cubic InCo4Fe3 (Im-3m)
functional: DFT (PBEsol)
cell volume: 191.0 Å³
number of atoms in the cell: 16

tetragonal Al2GaInN4 (P-4m2)
functional: DFT (PBE)
cell volume: 97.05 Å³
number of formula units Z: 1

trigonal Cd2Mg2Se3Te (P3m1)
functional: PET-MAD-S 1.6 (machine-learned potential)
cell volume: 234.1 Å³
number of formula units Z: 1
volume per atom: 29.26 Å³

Hf3BN (Pnma)
functional: r2SCAN meta-GGA
conventional cell volume: 287.4 Å³
number of formula units Z: 4
volume per atom: 14.37 Å³

monoclinic AlGa3P3As (Cm)
functional: PET-OMat-S (machine-learned potential)
volume of the conventional unit cell: 344.6 Å³
number of formula units Z: 2

tetragonal Zr2YMgC (P4/mmm)
functional: r2SCAN meta-GGA
volume of the unit cell: 105.2 Å³
number of atoms in the cell: 5

cubic aluminium antimonide (F-43m)
functional: DFT (PBEsol)
unit cell volume: 233.4 Å³
number of atoms in the cell: 8
volume per atom: 29.18 Å³

monoclinic Bi3Au6Te2Se (Cm)
functional: r2SCAN meta-GGA
volume of the conventional unit cell (24 atoms): 589.2 Å³

tetragonal Al2Ga2Eu (I4/mmm)
functional: PET-OMat-S (machine-learned potential)
cell volume (Z = 2): 204.5 Å³
volume per atom: 20.45 Å³

cubic Sc4H7 (P-43m)
functional: r2SCAN meta-GGA
unit cell volume (11 atoms): 107.9 Å³
volume per atom: 9.810 Å³

monoclinic BeMg3Ge4P8 (C2)
functional: r2SCAN meta-GGA
cell volume V (Z = 2): 668.5 Å³

orthorhombic NiPtCo (Imm2)
functional: EAM (force field)
unit cell volume: 71.97 Å³
number of formula units Z: 2

monoclinic Zn4SSeTe2 (Pm)
functional: PET-OMat-S+D3(BJ) (machine-learned potential)
unit cell volume: 196.6 Å³
number of atoms in the cell: 8

monoclinic B5N3As2 (Cm)
functional: DFT (PBEsol)
unit cell volume: 171.7 Å³
number of atoms in the cell: 20

orthorhombic AlY4Ge3 (Pmm2)
functional: r2SCAN meta-GGA
unit cell volume: 186.2 Å³
number of formula units Z: 1

K2NiF4-type ZrBa2S4
functional: RPBE
conventional cell volume: 407.0 Å³
number of formula units Z: 2